DFT results

[DFT (PBEsol)] Tl2BaPb2Te4 (space group C2/m): theoretical density = 7.604 g/cm³, average nearest-neighbour interatomic distance = 3.143 angstrom, length of lattice vector a = 17.97 angstrom, b-axis length = 4.512 angstrom, unit-cell parameter c = 8.883 angstrom, β angle of the conventional unit cell = 116.9 °
[r2SCAN+U] nickel chromium titanium oxide (NiCr2TiO6) (space group R3, #146): basal-plane hole effective mass = 8.6 mₑ, c-axis hole effective mass = 5.2 mₑ